According to r²SCAN+rVV10 shifted to the HSE06 gap, the potassium sodium plutonium selenide KNaPuSe₃ (P2₁/m) has a calculated onset above band gap of 0.13 eV, an onset of direct absorption at 10 per μm of 1.34 eV, a direct absorption at 589 nm of 23 per μm and an efficiency of an ideal solar cell 0.5 μm thick by direct absorption of 28.4 %.

According to r²SCAN+rVV10 shifted to the HSE06 gap, the lanthanum bismuth oxide LaBi₅O₉ (Cm) has a calculated onset above band gap of 0.27 eV, an onset of direct absorption at 10 per μm of 3.66 eV, a direct absorption at 589 nm of 0.00 per μm and an efficiency of an ideal solar cell 0.5 μm thick by direct absorption of 13.2 %.

At the r²SCAN+rVV10 shifted to the HSE06 gap level, SbNS (P2₁/c) shows a calculated onset above band gap of 0.41 eV, an onset of direct absorption at 10 per μm of 2.87 eV, a direct absorption at 589 nm of 0.00 per μm and an efficiency of an ideal solar cell 0.5 μm thick by direct absorption of 11.2 %.

At the r²SCAN+U shifted to the HSE06 gap level, the yttrium cobalt rhodium oxide Y₂CoRhO₆ (P2₁/c) shows a calculated onset above band gap of 0.27 eV, an onset of direct absorption at 10 per μm of 3.11 eV, a direct absorption at 589 nm of 0.00 per μm and an efficiency of an ideal solar cell 0.5 μm thick by direct absorption of 6.4 %.

At the r²SCAN+U shifted to the HSE06 gap level, the nickel chromium fluoride NiCrF₆ (R3̄) shows a calculated onset above band gap of 0.11 eV, an onset of direct absorption at 10 per μm of 3.08 eV, a direct absorption at 589 nm of 0.00 per μm and an efficiency of an ideal solar cell 0.5 μm thick by direct absorption of 8.6 %.

At the r²SCAN+rVV10 shifted to the HSE06 gap level, Pu₂NI₃ (C2/m) shows a calculated onset above band gap of 0.20 eV, an onset of direct absorption at 10 per μm of 1.48 eV, a direct absorption at 589 nm of 7.8 per μm and an efficiency of an ideal solar cell 0.5 μm thick by direct absorption of 27.3 %.

According to r²SCAN+rVV10 shifted to the HSE06 gap, C₉H₁₃ClN₂O₂ (P1̄) has a calculated onset above band gap of 0.11 eV, an onset of direct absorption at 10 per μm of 2.75 eV, a direct absorption at 589 nm of 0.00 per μm and an efficiency of an ideal solar cell 0.5 μm thick by direct absorption of 5.9 %.

At the r²SCAN shifted to the HSE06 gap level, Sr2Pb2ErCu3O8 (P4/mmm) (remark: 4f levels left out) shows a calculated onset above band gap of 0.06 eV, an onset of direct absorption at 10 per μm of 2.80 eV, a direct absorption at 589 nm of 0.00 per μm and an efficiency of an ideal solar cell 0.5 μm thick by direct absorption of 15.2 %.

According to r²SCAN shifted to the HSE06 gap with spin–orbit coupling, the lead bismuth indium chloride PbBiInCl₆ (P3̄1c) has a calculated onset above band gap of 0.05 eV, an onset of direct absorption at 10 per μm of 2.72 eV, a direct absorption at 589 nm of 0.70 per μm and an efficiency of an ideal solar cell 0.5 μm thick by direct absorption of 18.7 %.

According to r²SCAN+rVV10 shifted to the HSE06 gap, wurtzite InP (P63mc) has a calculated onset above band gap of 0.09 eV, an onset of direct absorption at 10 per μm of 2.96 eV, a direct absorption at 589 nm of 4.3 per μm and an efficiency of an ideal solar cell 0.5 μm thick by direct absorption of 29.0 %.

According to r²SCAN+rVV10 shifted to the HSE06 gap, the thallium promethium yttrium sulfide Tl₃PmY₂S₆ (C2/m) (remark: 4f levels left out) has a calculated onset above band gap of 0.97 eV, an onset of direct absorption at 10 per μm of 3.69 eV, a direct absorption at 589 nm of 0.00 per μm and an efficiency of an ideal solar cell 0.5 μm thick by direct absorption of 2.1 %.

According to r²SCAN+rVV10 shifted to the HSE06 gap, the calcium yttrium telluride CaY₂Te₄ (Imma) has a calculated onset above band gap of 1.20 eV, an onset of direct absorption at 10 per μm of 2.61 eV, a direct absorption at 589 nm of 0.41 per μm and an efficiency of an ideal solar cell 0.5 μm thick by direct absorption of 11.3 %.

According to r²SCAN+U shifted to the HSE06 gap, the barium titanium molybdenum oxide Ba₃TiMo₂O₉ (C2) has a calculated onset above band gap of 0.41 eV, an onset of direct absorption at 10 per μm of 1.75 eV, a direct absorption at 589 nm of 28 per μm and an efficiency of an ideal solar cell 0.5 μm thick by direct absorption of 20.0 %.

At the r²SCAN shifted to the HSE06 gap level, the barium nickel sulfide BaNi₂S₃ (P4₁2₁2) shows a calculated onset above band gap of 0.41 eV, an onset of direct absorption at 10 per μm of 2.95 eV, a direct absorption at 589 nm of 0.00 per μm and an efficiency of an ideal solar cell 0.5 μm thick by direct absorption of 9.3 %.

According to r²SCAN shifted to the HSE06 gap, the lithium uranium sulfide Li₄US₄ (C2/m) has a calculated onset above band gap of 0.51 eV, an onset of direct absorption at 10 per μm of 3.17 eV and a direct absorption at 589 nm of 0.00 per μm.

At the r²SCAN+rVV10 shifted to the HSE06 gap level, CrSAt (Pmmn) shows a calculated onset above band gap of 0.20 eV, a direct absorption at 589 nm of 14 per μm and an efficiency of an ideal solar cell 0.5 μm thick by direct absorption of 25.8 %.

According to r²SCAN shifted to the HSE06 gap, the silver magnesium platinum oxide AgMgPt₂O₆ (Cmmm) has a calculated onset above band gap of 0.12 eV, an onset of direct absorption at 10 per μm of 1.93 eV, a direct absorption at 589 nm of 1.1 per μm and an efficiency of an ideal solar cell 0.5 μm thick by direct absorption of 20.8 %.

According to r²SCAN+rVV10 shifted to the HSE06 gap, BaAuScTe3 (P21/m) has a calculated onset above band gap of 0.32 eV, an onset of direct absorption at 10 per μm of 2.12 eV, a direct absorption at 589 nm of 9.4 per μm and an efficiency of an ideal solar cell 0.5 μm thick by direct absorption of 16.1 %.

At the r²SCAN shifted to the HSE06 gap level, the lithium erbium yttrium selenide Li₃ErY₂Se₆ (C2/m) (remark: 4f levels left out) shows a calculated onset above band gap of 1.17 eV, an onset of direct absorption at 10 per μm of 3.63 eV, a direct absorption at 589 nm of 0.00 per μm and an efficiency of an ideal solar cell 0.5 μm thick by direct absorption of 0.7 %.

According to r²SCAN+rVV10 shifted to the HSE06 gap, the sodium thorium arsenide Na₂ThAs₂ (P3̄m1) has a calculated onset above band gap of 0.29 eV, an onset of direct absorption at 10 per μm of 2.21 eV, a direct absorption at 589 nm of 1.7 per μm and an efficiency of an ideal solar cell 0.5 μm thick by direct absorption of 17.2 %.